Simulation summary

TiPt7Ge2 in I4/mmm by r2SCAN meta-GGA => volume-normalized absorption cross section of a small nanosphere in water (400–700 nm) 10 μm²/μm³, volume-normalized absorption cross section of a small nanosphere in water (700–1350 nm) 3.2 μm²/μm³
B-Ta₂O₅, sodium interstitial by HSE06 hybrid DFT (remark: further charges may be stable) => (0/+1) charge transition level above the VBM 4.67 eV, donor ionization energy (0/+1) 0.03 eV
Y₂Co₃Ru in P6₃/mmc by r2SCAN meta-GGA => EFG Vzz (Ru) -6.77 ×10²¹ V/m², ruthenium electric field gradient (EFG) asymmetry parameter 0.00, absolute value of eQV_zz/h at the ruthenium nucleus 75.3 MHz, position of the highest-frequency peak in the ruthenium NQR spectrum 22.6 MHz
UGa₃ in Pm-3m by r2SCAN meta-GGA => nearest-neighbour bond length d(U–Ga) 3.01 Å
Cs₃RbCa₂F₉ in P-3m1 by r2SCAN meta-GGA => Cs 5p orbital occupancy per atom 5.9, normalized first moment of the occupied Cs 5p projected density of states about EF -4.78 eV, Rb 4p orbital occupancy per atom 5.9, normalized first moment of the occupied Rb 4p projected density of states about EF -6.50 eV, F 2p orbital occupancy per atom 5.7, normalized first moment of the occupied F 2p projected density of states about EF -0.72 eV
Zr₈N₅ in P-4m2 by r²SCAN+rVV10 => B0 196 GPa
Yb2YSbO6 in P21/c by r2SCAN meta-GGA => spectral position of the reflectivity minimum 430 nm, dip reflectance 8 %
LiBaDyTe₃ in Cmcm by r²SCAN+rVV10 (remark: 4f levels left out) => energy above the hull (EAH) 0.0 meV/atom, crystal density 5.99 g/cc, formation enthalpy with spin-orbit coupling -1.728 eV atom⁻¹
GeSiON₂ in P2₁, at 300 K by r2SCAN meta-GGA => third-order force as a percentage of the second-order force for classical thermal displacements 12, four-phonon percentage of the total scattering rate of heat-carrying phonons 5, Wigner coherence term as a percentage of total κL 0.00
hexagonal YGaO3 in P63cm, holes by r²SCAN + SOC => thermopower at 900 K for a doping level of 1e+18 cm⁻³ 892 uV/K, thermopower at 900 K for a doping level of 1e+19 cm⁻³ 693 uV/K, thermopower at 900 K for a doping level of 1e+20 cm⁻³ 495 uV/K, thermopower at 900 K for a doping level of 1e+21 cm⁻³ 296 uV/K
KAl₃(SO₄)₂(OH)₆ in R-3m by PBE+D3 => C33 72.2 GPa, C44 45.3 GPa, C66 68.5 GPa
Ca3Ni7Ag2 in R-3m by r²SCAN + SOC => μ₀M_spin 0.11 T
ZrCoPtIn in F-43m by r2SCAN meta-GGA => ħω_p 2.83 eV, vF,rms 4.39 ×10⁵ m/s, product of resistivity and mean free path 27.4 ×10⁻¹⁶ Ω m²
Rb₂MgH₄ in Pnma by r2SCAN meta-GGA => nearest-neighbour bond length d(Mg–H) 1.83 Å, nearest-neighbour bond length d(Rb–H) 2.81 Å
Sc5Ru6Sn in Cmmm by r2SCAN meta-GGA => EFG Vzz (Sn) -0.62 ×10²¹ V/m², tin electric field gradient (EFG) asymmetry parameter 0.70
YZn₄Ga₃ in P4/mmm by r2SCAN meta-GGA => interband contribution to ε2 at 3 eV 22, interband contribution to ε2 at 5 eV 5.9
RbPaOSe₂ in P2₁/m by r²SCAN+rVV10 => energy above the hull (EAH) 62 meV/atom, E_coh per atom 5.38 eV atom⁻¹, crystal density 5.55 g/cc, formation enthalpy with spin-orbit coupling -2.196 eV atom⁻¹
C11H10Cl4N2Pd in P-1 by r²SCAN+rVV10 => nearest-neighbour bond length d(H–C) 1.08 Å, nearest-neighbour bond length d(N–C) 1.34 Å, nearest-neighbour bond length d(C–Cl) 1.78 Å, nearest-neighbour bond length d(N–Pd) 2.02 Å, nearest-neighbour bond length d(Pd–Cl) 2.30 Å
EuCu(CO3)2 in C2/c by r2SCAN meta-GGA => saturation magnetization 0.62 T, spin polarization at EF 100 %
glassy Zr₀.₈₇Ti₀.₁₃O₂ by r²SCAN+rVV10 (remark: a learned potential made the glass) => volumetric mass density 5.37 g/cc
MgIn₂SnN₄ in Pmm2 by DFT-LDA => density of states within about 0.2 eV of the Fermi energy 0.030 states/eV per atom
Ba₅Bi₂O₂(1 1 2) surface in P4/mmm by r2SCAN meta-GGA => E_surf 0.47 J m⁻²
α-La₂WO₆, ytterbium-for-lanthanum substitution, site 2a at 0 0.04 0 by r²SCAN with HSE06 band edges => number of unpaired electrons in the +1 charge state 2, number of unpaired electrons in the 0 charge state 1, number of unpaired electrons in the -1 charge state 0.00
palladium diselenide monolayer/zirconium silicon sulfide interface by r²SCAN+rVV10 with HSE06 band edges (remark: this method failed a lab check: a barrier's change between two contacts, against spectra) => n-type SBH 1.099 eV, p-type SBH 1.146 eV
Zn₂Sn₂As₃P in C2, oxygen-for-phosphorus substitution by r²SCAN+rVV10 with HSE06 band edges (remark: further charges may be stable) => spectral width of the emission at room temperature (h⁺ capture, initial q = 0) 0.21 eV
Ga8As7N in F-43m by r2SCAN meta-GGA => heat of formation -0.34 eV atom⁻¹
Cu6Zn3Ga in P21/m by r2SCAN meta-GGA => ħω_p 8.20 eV, vF,rms 11.1 ×10⁵ m/s, product of resistivity and mean free path 8.41 ×10⁻¹⁶ Ω m², ħω_p,min 7.92 eV, maximum plasma energy ħω_p 8.35 eV, ρλ product along the best axis 8.06 ×10⁻¹⁶ Ω m²
anti-ReO3 Cu₃N, holes by HSE06 + SOC => thermopower at room temperature for a doping level of 1e+18 cm⁻³ 374 uV/K, thermopower at room temperature for a doping level of 1e+19 cm⁻³ 205 uV/K, thermopower at room temperature for a doping level of 1e+20 cm⁻³ 142 uV/K, thermopower at room temperature for a doping level of 1e+21 cm⁻³ 58 uV/K
K₄SnTe₂Se₂ in Pnma by r²SCAN+rVV10 => √⟨u²⟩ per Cartesian component for K at 298 K 0.183 Å, √⟨u²⟩ per Cartesian component for Sn at 298 K 0.136 Å, √⟨u²⟩ per Cartesian component for Te at 298 K 0.166 Å, √⟨u²⟩ per Cartesian component for Se at 298 K 0.152 Å
Ba₂WF₈ in C2/m by r²SCAN+U => asymptotic Curie temperature -0.59 K
YTiSi in P4/nmm, neutral titanium vacancy, Ti-rich by r2SCAN meta-GGA => E_f 2.71 eV
hexagonal indium nitride (11-20)/tetragonal barium titanate (110) junction by r²SCAN+rVV10 with HSE06 band edges => hole barrier from InN into BaTiO₃ 1.60 eV, electron barrier from BaTiO₃ into InN -1.00 eV